Q: What does HSE06 give for a Cr-for-Cd substitution (Cr_{Cd}) in wurtzite CdSe (space group P63mc)?
A: The ZPL energy for electron capture by the +1 charge state is 1.17 eV, the lattice relaxation energy for electron capture by the +1 charge state is 0.33 eV, the mean phonon energy ħω for electron capture at q = +1 is 23 meV, the lower bound on the HR factor for electron capture at charge +1 is 14.7, the classical activation energy for non-radiative electron capture by a centre of charge +1 is 0.53 eV and the emission peak energy for radiative electron capture in charge state +1 is 0.84 eV.

Q: What does r2SCAN+rVV10 give for P-6m2 WN(0001) on P-3m1 Ag2BaS2(0001)?
A: The shortest film–substrate distance is 2.25 angstrom and the interfacial dipole is 1.03 eV.

Q: What does r2SCAN give for TiTaV2Ge2 (space group P4mm)?
A: The 300 K lattice-scattering resistivity in the basal plane is 19.51 μΩ-cm, the phonon resistivity ρph parallel to c at T = 300 K is 48.22 μΩ-cm, the electron-phonon coupling strength λ is 0.295 and the electron mean free path at 300 K is 7.926 nm.

Task: estimate the r2SCAN result for Ni8Si2B (space group C2/m).
Answer: enthalpy of formation -0.33 eV atom⁻¹

Task: estimate the DD-RSH-CAM result for an interstitial H atom (H_{i}) in Hf2MgO5 (space group Cmcm).
Answer: transition level ε(+1/−1) measured from the VBM 5.60 eV and transition level ε(+1/−1) measured down from the CBM 2.47 eV

Q: What does r2SCAN give for FeZrSi (space group P4/nmm)?
A: The ωp is 3.55 eV, the root-mean-square Fermi velocity is 4.09 ×10⁵ m/s, the product of electrical resistivity ρ and carrier mean free path λ is 16.9 ×10⁻¹⁶ Ω m², the minimum unscreened plasma frequency is 3.37 eV, the largest intraband plasma frequency is 3.63 eV and the product of resistivity and electron mean free path along the most favourable axis is 16.1 ×10⁻¹⁶ Ω m².

Task: estimate the r2SCAN and r2SCAN+rVV10 result for ScSbSe3 (space group R3m).
Answer: ordinary refractive index 3.715 and refractive index for polarisation parallel to the c-axis 2.985

Task: estimate the r2SCAN result for IrPdZn6 (space group Pmm2).
Answer: reflectance at a wavelength of 450 nm 52 %, reflectance at a wavelength of 550 nm 56 %, reflectance at a wavelength of 633 nm 62 % and reflectance at a wavelength of 650 nm 63 %